Computed values

DFT-r2SCAN predicts that LaCu4P3 (P4/nmm) has a centroid of the occupied P 3p PDOS (EF = 0) of -4.52 eV.
r2SCAN+rVV10 gives In4SbTe3 (I4/mmm) a centroid of the occupied Sb 5p PDOS (EF = 0) of -2.71 eV, a Te 5s orbital occupancy per atom of 1.7, a centroid of the occupied Te 5s PDOS (EF = 0) of -11.63 eV, a Te 5p orbital occupancy per atom of 4.3 and a centroid of the occupied Te 5p PDOS (EF = 0) of -3.29 eV.
r2SCAN+rVV10 gives VCe2K3S6 (C2/m) a centroid of the occupied V 3d PDOS (EF = 0) of -1.31 eV, a S 3p orbital occupancy per atom of 4.8 and a centroid of the occupied S 3p PDOS (EF = 0) of -2.93 eV.
DFT-r2SCAN gives Y6AsP2S3 (C2/m) a centroid of the occupied P 3p PDOS (EF = 0) of -3.42 eV, a S 3p orbital occupancy per atom of 4.7 and a centroid of the occupied S 3p PDOS (EF = 0) of -5.22 eV.
DFT-r2SCAN predicts that LaNiPdP2 (P4/nmm) has a centroid of the occupied Pd 4d PDOS (EF = 0) of -3.46 eV, a P 3p orbital occupancy per atom of 3.6 and a centroid of the occupied P 3p PDOS (EF = 0) of -4.11 eV.
DFT-r2SCAN predicts that Sn3Ti4Hf2C3 (C2/c) has a centroid of the occupied Sn 5p PDOS (EF = 0) of -3.55 eV, a C 2p orbital occupancy per atom of 3.4 and a centroid of the occupied C 2p PDOS (EF = 0) of -3.80 eV.
r2SCAN+rVV10 predicts that Y5SbSe5 (C2/m) has a centroid of the occupied Se 4p PDOS (EF = 0) of -4.30 eV.
DFT-r2SCAN predicts that InV2TaC2 (P6_3/mmc) has a centroid of the occupied In 5p PDOS (EF = 0) of -3.56 eV, a C 2p orbital occupancy per atom of 3.3 and a centroid of the occupied C 2p PDOS (EF = 0) of -4.75 eV.
r2SCAN+rVV10 gives Bi3In4Mg2 (P-1) a centroid of the occupied Bi 6p PDOS (EF = 0) of -2.63 eV.
r2SCAN+rVV10 gives Tl6Te3S (C2/m) a centroid of the occupied Te 5p PDOS (EF = 0) of -2.31 eV, a S 3p orbital occupancy per atom of 4.6 and a centroid of the occupied S 3p PDOS (EF = 0) of -3.04 eV.
r2SCAN+rVV10 predicts that Sn5TeS4 (C2/m) has a centroid of the occupied Te 5p PDOS (EF = 0) of -3.53 eV, a S 3p orbital occupancy per atom of 4.6 and a centroid of the occupied S 3p PDOS (EF = 0) of -3.97 eV.
DFT-r2SCAN predicts that ErPdAs (Pnma) has a centroid of the occupied As 4p PDOS (EF = 0) of -4.04 eV.